rhombohedral InAlO$_3$ (space group No. 160); PET-OMAD-S (machine-learned potential); volume of the unit cell (hexagonal axes) 164.0 Å³; number of atoms in the cell 15; volume per atom 10.93 Å³
hexagonal Ge$_2$TaMoN$_5$ (space group No. 187); r²SCAN; unit cell volume 205.7 Å³; number of formula units Z 2
orthorhombic ordered Ga$_{0.6}$In$_{0.4}$As$_{0.8}$Sb$_{0.2}$ (space group No. 44); r²SCAN; unit-cell volume (20 atoms) 523.7 Å³
cubic KI (space group No. 225); GGA-PBE; unit cell volume 366.9 Å³; number of formula units Z 4
orthorhombic CsPtSn$_2$ (space group No. 63); r²SCAN; cell volume (16 atoms) 502.7 Å³; volume per atom 31.42 Å³
Al2B3P4As (space group Cm); r²SCAN; cell volume V (20 atoms) 307.1 Å³; volume per atom 15.36 Å³
tetragonal K$_2$FeF$_5$ (space group No. 123); GGA-PBEsol; conventional cell volume (8 atoms) 137.8 Å³; volume per atom 17.22 Å³
Pt2B (space group P63/mmc); LAK; conventional cell volume 80.04 Å³; number of formula units Z 2
rutile SnO2 (space group P42/mnm); AM05; cell volume 75.66 Å³; number of formula units Z 2
monoclinic Rb$_2$WO$_4$ (space group No. 11); GGA-PBE; cell volume (Z = 2) 405.7 Å³; volume per atom 28.98 Å³
tetragonal ordered Al$_{0.5}$Ga$_{0.5}$NbSb (space group No. 115); HSE06; unit cell volume (6 atoms) 114.9 Å³
rhombohedral Hf$_2$MoO$_7$ (space group No. 160); r2SCAN+rVV10; cell volume (hexagonal axes) 463.8 Å³; number of formula units Z 3
L12 AgAu$_3$; r²SCAN; cell volume (Z = 1) 69.76 Å³
Y3PtIn5 (space group P-62m); PET-OMat-S (machine-learned potential); unit cell volume 220.1 Å³; number of atoms in the cell 9; volume per atom 24.45 Å³
hexagonal PbGeTeO$_6$ (space group No. 188); r²SCAN; cell volume V (Z = 2) 247.2 Å³; volume per atom 13.74 Å³
orthorhombic W$_3$ZrS$_6$Te$_2$ (space group No. 44); HSE06+D3(BJ); unit cell volume (24 atoms) 464.3 Å³; volume per atom 19.34 Å³
orthorhombic CoNiCu$_2$ (space group No. 25); GGA-PBE; unit cell volume 91.20 Å³; number of atoms in the cell 8
rhombohedral Tl$_2$O (space group No. 166); GGA-PBEsol; unit cell volume (hexagonal axes, Z = 6) 404.6 Å³
tetragonal ZrPt$_5$Ag$_2$ (space group No. 139); GGA-PBEsol; cell volume (Z = 2) 254.3 Å³; volume per atom 15.89 Å³
trigonal CaMg$_2$P$_2$ (space group No. 164); r2SCAN+rVV10; cell volume (Z = 1) 106.8 Å³
trigonal Cd$_2$OS (space group No. 156); PET-OMat-S+D3(BJ) (machine-learned potential); volume of the conventional unit cell 82.63 Å³; number of atoms in the cell 4; volume per atom 20.66 Å³
trigonal CaSnF$_6$ (space group No. 149); r2SCAN+D3(BJ); cell volume 119.6 Å³; number of atoms in the cell 8
Ga2STe2 (space group Cm); MACE-MPA-0 (machine-learned potential); unit cell volume 298.8 Å³; number of atoms in the cell 10
ZnAl3 (space group P-6m2); GGA-PBEsol; unit-cell volume (Z = 1) 63.46 Å³; volume per atom 15.87 Å³
orthorhombic LaYGe$_2$ (space group No. 38); LAK; unit cell volume 207.1 Å³; number of formula units Z 2
rhombohedral ordered Sc$_{0.5}$In$_{0.25}$Ga$_{0.25}$N (space group No. 166); MS1; conventional cell volume (hexagonal axes, 24 atoms) 271.3 Å³; volume per atom 11.30 Å³
orthorhombic CoPd$_4$P (space group No. 63); r²SCAN; volume of the conventional unit cell (24 atoms) 341.3 Å³
rhombohedral InGa$_3$Al$_3$As$_7$ (space group No. 160); GGA-PBEsol; cell volume V (hexagonal axes) 987.1 Å³; number of atoms in the cell 42
rhombohedral CuCo (space group No. 166); MACE-MPA-0 (machine-learned potential); cell volume (hexagonal axes, Z = 3) 68.69 Å³
tetragonal AgCuSc$_2$S$_4$ (space group No. 82); MACE-MPA-0 (machine-learned potential); cell volume V (16 atoms) 367.4 Å³; volume per atom 22.96 Å³
Sr2SnO4 (space group Pbam); r²SCAN; unit-cell volume (Z = 2) 207.3 Å³; volume per atom 14.81 Å³
orthorhombic VO (space group No. 63); GGA-PBEsol; conventional cell volume 68.02 Å³; number of atoms in the cell 8